{"formula": "Zr4Au2In5", "sg": "P2/m", "xc": "DFT (r2SCAN)", "stiffness coefficient c44 [GPa]": 53.6, "stiffness coefficient c55 [GPa]": 53.1, "stiffness coefficient c66 [GPa]": 56.8, "stiffness coefficient c15 [GPa]": -3.9, "stiffness coefficient c25 [GPa]": 6.5, "stiffness coefficient c35 [GPa]": 0.2}
{"formula": "LaYRh2B2N2", "sg": "P4mm", "xc": "DFT (r2SCAN)", "stiffness coefficient c11 [GPa]": 252, "stiffness coefficient c12 [GPa]": 137, "stiffness coefficient c13 [GPa]": 150, "stiffness coefficient c33 [GPa]": 317, "stiffness coefficient c44 [GPa]": 79.3, "stiffness coefficient c66 [GPa]": 117}
{"formula": "Ca2ZnP2", "sg": "P21/c", "xc": "DFT (r2SCAN)", "stiffness coefficient c46 [GPa]": -0.8}
{"formula": "Hf5TaN6", "sg": "C2/m", "xc": "DFT (r2SCAN)", "stiffness coefficient c46 [GPa]": 65.0}
{"formula": "CsGa3", "sg": "I-4m2", "xc": "DFT (r2SCAN)", "stiffness coefficient c11 [GPa]": 85.5, "stiffness coefficient c12 [GPa]": 6.1, "stiffness coefficient c13 [GPa]": 11.5, "stiffness coefficient c33 [GPa]": 92.4, "stiffness coefficient c44 [GPa]": 31.9, "stiffness coefficient c66 [GPa]": 18.1}
{"formula": "V3Mn4Co", "sg": "P4/mmm", "xc": "DFT (r2SCAN)", "stiffness coefficient c11 [GPa]": 234, "stiffness coefficient c12 [GPa]": 54.5, "stiffness coefficient c13 [GPa]": 52.5, "stiffness coefficient c33 [GPa]": 242, "stiffness coefficient c44 [GPa]": 86.2, "stiffness coefficient c66 [GPa]": 93.1}
{"formula": "V4W2Al3", "sg": "P-1", "xc": "DFT (r2SCAN)", "stiffness coefficient c11 [GPa]": 386, "stiffness coefficient c12 [GPa]": 81.3, "stiffness coefficient c13 [GPa]": 100, "stiffness coefficient c22 [GPa]": 329, "stiffness coefficient c23 [GPa]": 135, "stiffness coefficient c33 [GPa]": 336}
{"formula": "CuMgP4O12", "sg": "C2/c", "xc": "DFT (r2SCAN)", "stiffness coefficient c46 [GPa]": -1.5}
{"formula": "C30H32Cl2Cu2N6O2S2", "sg": "C2/m", "xc": "r2SCAN+rVV10", "stiffness coefficient c46 [GPa]": -2.9}
{"formula": "ordered Zr2Ga0.5Al0.5C", "sg": "P-6m2", "xc": "DFT (r2SCAN)", "stiffness coefficient c11 [GPa]": 278, "stiffness coefficient c12 [GPa]": 69.3, "stiffness coefficient c13 [GPa]": 68.9, "stiffness coefficient c33 [GPa]": 237, "stiffness coefficient c44 [GPa]": 91.3}
{"formula": "Sr2La2CuMnO8", "sg": "C2/m", "xc": "r2SCAN+U", "stiffness coefficient c11 [GPa]": 221, "stiffness coefficient c12 [GPa]": 88.1, "stiffness coefficient c13 [GPa]": 97.9, "stiffness coefficient c22 [GPa]": 274, "stiffness coefficient c23 [GPa]": 81.0, "stiffness coefficient c33 [GPa]": 261}
{"formula": "Ca3La2Ru2", "sg": "C2/m", "xc": "DFT (r2SCAN)", "stiffness coefficient c46 [GPa]": -1.9}
{"formula": "Mg2TiNbN4", "sg": "P2/m", "xc": "DFT (r2SCAN)", "stiffness coefficient c11 [GPa]": 495, "stiffness coefficient c12 [GPa]": 111, "stiffness coefficient c13 [GPa]": 86.2, "stiffness coefficient c22 [GPa]": 487, "stiffness coefficient c23 [GPa]": 92.0, "stiffness coefficient c33 [GPa]": 434}
{"formula": "V3O2Te4", "sg": "C2/m", "xc": "r2SCAN+rVV10", "stiffness coefficient c44 [GPa]": 27.3, "stiffness coefficient c55 [GPa]": 7.6, "stiffness coefficient c66 [GPa]": 4.5, "stiffness coefficient c15 [GPa]": 3.8, "stiffness coefficient c25 [GPa]": 3.9, "stiffness coefficient c35 [GPa]": 11.2}
{"formula": "C12H28N6NiS2", "sg": "P-1", "xc": "r2SCAN+rVV10", "stiffness coefficient c44 [GPa]": 4.7, "stiffness coefficient c55 [GPa]": 6.3, "stiffness coefficient c66 [GPa]": 7.8, "stiffness coefficient c14 [GPa]": 0.2, "stiffness coefficient c15 [GPa]": -1.0, "stiffness coefficient c16 [GPa]": 2.3}
{"formula": "C10H5F4MnO2", "sg": "P-1", "xc": "r2SCAN+rVV10", "stiffness coefficient c44 [GPa]": 9.0, "stiffness coefficient c55 [GPa]": 2.8, "stiffness coefficient c66 [GPa]": 3.8, "stiffness coefficient c14 [GPa]": -1.6, "stiffness coefficient c15 [GPa]": -0.9, "stiffness coefficient c16 [GPa]": -0.6}
{"formula": "Ti2Cr2C3", "sg": "C2/m", "xc": "DFT (r2SCAN)", "stiffness coefficient c46 [GPa]": -14.7}
{"formula": "Zr2IrZn", "sg": "P21/m", "xc": "DFT (r2SCAN)", "stiffness coefficient c44 [GPa]": 75.8, "stiffness coefficient c55 [GPa]": 40.9, "stiffness coefficient c66 [GPa]": 82.3, "stiffness coefficient c15 [GPa]": -19.4, "stiffness coefficient c25 [GPa]": 0.0, "stiffness coefficient c35 [GPa]": 3.1}
{"formula": "CaBiO2I", "sg": "Cmcm", "xc": "DFT (r2SCAN)", "stiffness coefficient c11 [GPa]": 113, "stiffness coefficient c12 [GPa]": 19.0, "stiffness coefficient c13 [GPa]": 30.1, "stiffness coefficient c22 [GPa]": 52.2, "stiffness coefficient c23 [GPa]": 24.1, "stiffness coefficient c33 [GPa]": 131}
{"formula": "Ir2AuSn4", "sg": "R-3m", "xc": "DFT (r2SCAN)", "stiffness coefficient c11 [GPa]": 168, "stiffness coefficient c12 [GPa]": 106, "stiffness coefficient c13 [GPa]": 79.8, "stiffness coefficient c33 [GPa]": 229, "stiffness coefficient c44 [GPa]": 37.1, "stiffness coefficient c14 [GPa]": -3.1}
{"formula": "C10H8O6Pb", "sg": "C2/c", "xc": "r2SCAN+rVV10", "stiffness coefficient c44 [GPa]": 11.4, "stiffness coefficient c55 [GPa]": 17.3, "stiffness coefficient c66 [GPa]": 10.5, "stiffness coefficient c15 [GPa]": 16.5, "stiffness coefficient c25 [GPa]": 1.5, "stiffness coefficient c35 [GPa]": 2.3}
{"formula": "ZnVO3", "sg": "Pnma", "xc": "r2SCAN+U", "stiffness coefficient c44 [GPa]": 96.1, "stiffness coefficient c55 [GPa]": 128, "stiffness coefficient c66 [GPa]": 79.7}
{"formula": "LaY3Rh4", "sg": "R-3m", "xc": "DFT (r2SCAN)", "stiffness coefficient c11 [GPa]": 140, "stiffness coefficient c12 [GPa]": 97.7, "stiffness coefficient c13 [GPa]": 89.6, "stiffness coefficient c33 [GPa]": 141, "stiffness coefficient c44 [GPa]": 18.5, "stiffness coefficient c14 [GPa]": -6.8}
{"formula": "C4H10AuO2PSe2", "sg": "Iba2", "xc": "r2SCAN+rVV10", "stiffness coefficient c11 [GPa]": 28.4, "stiffness coefficient c12 [GPa]": 8.1, "stiffness coefficient c13 [GPa]": 7.8, "stiffness coefficient c22 [GPa]": 16.8, "stiffness coefficient c23 [GPa]": 9.4, "stiffness coefficient c33 [GPa]": 22.1}
{"formula": "Sr2Ca2Pd3", "sg": "C2/m", "xc": "DFT (r2SCAN)", "stiffness coefficient c46 [GPa]": 0.0}
{"formula": "Na2MnF5", "sg": "P21/c", "xc": "r2SCAN+U", "stiffness coefficient c11 [GPa]": 87.4, "stiffness coefficient c12 [GPa]": 29.0, "stiffness coefficient c13 [GPa]": 22.8, "stiffness coefficient c22 [GPa]": 75.9, "stiffness coefficient c23 [GPa]": 21.8, "stiffness coefficient c33 [GPa]": 86.4}
{"formula": "La4BiAs2", "sg": "Cmcm", "xc": "r2SCAN+rVV10", "stiffness coefficient c44 [GPa]": 22.5, "stiffness coefficient c55 [GPa]": 28.5, "stiffness coefficient c66 [GPa]": 44.0}
{"formula": "KSe3", "sg": "C2", "xc": "r2SCAN+rVV10 and r2SCAN", "stiffness coefficient c46 [GPa]": -1.3}
{"formula": "Pd8InP2", "sg": "C2/m", "xc": "DFT (r2SCAN)", "stiffness coefficient c44 [GPa]": 36.4, "stiffness coefficient c55 [GPa]": 49.5, "stiffness coefficient c66 [GPa]": 16.8, "stiffness coefficient c15 [GPa]": -13.4, "stiffness coefficient c25 [GPa]": -9.4, "stiffness coefficient c35 [GPa]": -10.4}
{"formula": "CaCr(CO3)2", "sg": "P-1", "xc": "r2SCAN+U", "stiffness coefficient c11 [GPa]": 214, "stiffness coefficient c12 [GPa]": 77.4, "stiffness coefficient c13 [GPa]": 66.4, "stiffness coefficient c22 [GPa]": 126, "stiffness coefficient c23 [GPa]": 56.3, "stiffness coefficient c33 [GPa]": 95.3}
{"formula": "MnCr2NbO8", "sg": "Cmmm", "xc": "r2SCAN+U", "stiffness coefficient c44 [GPa]": 124, "stiffness coefficient c55 [GPa]": 101, "stiffness coefficient c66 [GPa]": 41.7}
{"formula": "C14H28MnN6O4S2", "sg": "P-1", "xc": "r2SCAN+rVV10", "stiffness coefficient c45 [GPa]": -4.9, "stiffness coefficient c46 [GPa]": -2.1, "stiffness coefficient c56 [GPa]": -1.1}